* CoAsS [Pmn21]: HSE06 with spin–orbit coupling smallest eigenvalue of the electron effective-mass tensor 0.70 m₀, maximum electron effective mass m*_e,max over all directions 0.96 m₀, electron effective mass for density of states calculations 0.85 m₀, effective conduction band density of states (300 K) 2e+19 cm^-3, effective hole mass 0.40 m₀, m_h* in the lightest direction 0.26 m₀